Simulation summary

Task: estimate the DFT (r2SCAN) result for monoclinic N3Na4Re (space group Cc, no. 9).
Answer: net magnetic moment 0.00 μB/formula unit